trigonal Rb2PtH3At3 (space group P31m)
functional: r2SCAN+rVV10
volume of the unit cell (Z = 1): 278.5 Å³
volume per atom: 30.94 Å³

orthorhombic Hf3In5 (space group Cmmm)
functional: PET-OMAD-S (machine-learned potential)
volume of the unit cell (16 atoms): 339.7 Å³

rhombohedral CsYTlInI6 (space group R3)
functional: r2SCAN meta-GGA
volume of the unit cell (hexagonal axes): 1503 Å³
number of atoms in the cell: 30

Ca2OF2 (space group P-3m1)
functional: r2SCAN meta-GGA
volume of the unit cell (Z = 1): 67.99 Å³
volume per atom: 13.60 Å³

TaWNiCu (space group Pmmm)
functional: mBEEF
volume of the unit cell (Z = 1): 53.99 Å³
volume per atom: 13.50 Å³

monoclinic Cr6Fe11C5 (space group C2/m)
functional: DFT (PBE)
volume of the unit cell (44 atoms): 417.6 Å³

tetragonal ScCr4Al8 (space group I4/mmm)
functional: r2SCAN meta-GGA
volume of the unit cell (26 atoms): 410.0 Å³

cubic V6GeSb (space group Pm-3)
functional: r2SCAN meta-GGA
volume of the unit cell (Z = 1): 112.4 Å³

cubic Ni4In5Sn3 (space group P-43m)
functional: PET-OMat-S (machine-learned potential)
volume of the unit cell (12 atoms): 241.9 Å³

monoclinic BiSbSe3 (space group P2_1/m)
functional: r2SCAN meta-GGA
volume of the unit cell (10 atoms): 307.0 Å³

monoclinic CsK3S6 (space group Cm)
functional: DFT (PBEsol)
volume of the unit cell: 553.4 Å³
number of atoms in the cell: 20

R8 Si (space group R-3)
functional: PET-MAD-S 1.6 (machine-learned potential)
volume of the unit cell (hexagonal axes, 24 atoms): 436.6 Å³